{"formula": "HgCd₂S₃", "sg": "Imm2", "xc": "DFT (r2SCAN)", "shear modulus [GPa]": 16, "elastic modulus (E) [GPa]": 45}
{"formula": "melt-quenched amorphous O-Hf-Si (16.7 at.% Hf and 16.7 at.% Si, balance O)", "case": "C at an interstitial site, site-averaged", "xc": "hybrid DFT (HSE06)", "remark": "this method failed its lab check; a learned potential made the glass", "(3+/2+) thermodynamic transition level above the valence band edge [eV]": 0.72, "(3+/2+) thermodynamic transition level below the conduction band edge [eV]": 5.22, "(2+/1+) thermodynamic transition level above the valence band edge [eV]": 3.66, "(2+/1+) thermodynamic transition level below the conduction band edge [eV]": 2.28, "(1+/0) thermodynamic transition level above the valence band edge [eV]": 2.90, "(1+/0) thermodynamic transition level below the conduction band edge [eV]": 3.04}
{"formula": "stannite Cu₂CdSnS₄", "case": "uniaxially strained by -1% along [100]", "xc": "DFT (r2SCAN)", "strain energy per atom [meV/atom]": 0.296, "uniaxial stress (+ tensile, − compressive) [GPa]": -0.417}
{"formula": "Pd3Ag", "sg": "Imm2", "xc": "DFT (r2SCAN)", "plasma frequency ωp [eV]": 5.00, "r.m.s. Fermi speed [×10⁵ m/s]": 3.75, "resistivity–mean free path product (ρλ) [×10⁻¹⁶ Ω m²]": 9.18, "minimum plasma frequency [eV]": 4.61, "max. plasma freq. [eV]": 5.65, "resistivity scaling figure of merit ρλ for the best axis [×10⁻¹⁶ Ω m²]": 7.07}
{"formula": "CoV₃(PO₄)₆", "sg": "P1", "xc": "r²SCAN+U", "B/G": 1.48, "vl [km s⁻¹]": 6.21, "sound velocity vT (shear mode) [km s⁻¹]": 3.71, "mean acoustic wave velocity [km s⁻¹]": 4.10, "ΘD [K]": 525, "minimal lattice thermal conductivity (k_min) [W m-1 K-1]": 1.4}
{"formula": "ordered Hf₀.₅Ti₀.₅Nb₂", "sg": "Amm2", "case": "1/1 superlattice", "xc": "BLYP", "density of electronic states g(E) within roughly 0.4 eV on either side of the Fermi level [states/eV per atom]": 1.431}
{"formula": "LaIrSi2", "sg": "R-3m", "xc": "DFT (r2SCAN)", "perceptual lightness L*": 69, "a*": 3, "CIE 1976 b* coordinate": 2, "chroma in the CIE L*a*b* colour space": 3}
{"formula": "Al₆Ge₅", "sg": "R3̄c", "xc": "DFT-PBEsol", "Debye temperature from elastic constants [K]": 396.6}
{"formula": "amorphous Hf53Sr30Sc17 oxide", "xc": "r²SCAN+rVV10", "remark": "a learned potential made the glass", "average Born effective charge of Hf [e]": 4.73, "average Born effective charge of O [e]": -2.41, "average Born effective charge of Sc [e]": 3.64, "average Born effective charge of Sr [e]": 2.57}
{"formula": "KCeAgS3", "sg": "Cmcm", "xc": "r²SCAN+rVV10", "B/G": 1.70, "vl [km s⁻¹]": 3.82, "sound velocity vT (shear mode) [km s⁻¹]": 2.19, "mean acoustic wave velocity [km s⁻¹]": 2.44, "ΘD [K]": 249, "minimal lattice thermal conductivity (k_min) [W m-1 K-1]": 0.54}
{"formula": "Sr₅As₂", "sg": "C2/c", "xc": "r²SCAN+rVV10", "cohesive energy of the solid [eV per atom]": 3.18, "density ρ [g/cm^3]": 3.82}
{"formula": "VRhPt", "sg": "C2/m", "xc": "DFT (r2SCAN)", "maximum ρλ over the transport axes [×10⁻¹⁶ Ω m²]": 66.4}
{"formula": "MnCo₂PtN", "sg": "P4/mmm", "xc": "DFT (r2SCAN)", "per-atom electron population of the occupied N(2p) states": 4.4, "band center ε_2p − EF of occupied N states [eV]": -6.43}
{"formula": "NaNpO₂(AsO₄)", "sg": "P1̄", "xc": "r²SCAN shifted to the HSE06 gap", "photon energy at which the direct absorption coefficient reaches 1 μm⁻¹ [eV]": 4.98, "theoretical optical absorption onset relative to Eg [eV]": 1.26, "photon energy at which the direct absorption coefficient reaches 10 μm⁻¹ [eV]": 5.42, "absorption coefficient at 589 nm from direct transitions [per μm]": 0.00, "ideal solar cell efficiency for a 0.5 μm thick absorber with direct absorption only [%]": 0.0}
{"formula": "VMo0.25P0.75O5", "sg": "P4/n", "case": "random alloy", "xc": "r²SCAN+U+rVV10", "ΔE_mix [meV/atom]": 22.9, "enthalpic interaction parameter [eV per shared site]": 0.854, "density ρ [g/cm^3]": 3.72, "volume expansion relative to Vegard's rule [%]": 0.2}
{"formula": "IrRhZnSi", "sg": "F4̄3m", "xc": "hybrid DFT (HSE06)", "volume [A^3/atom]": 12.9}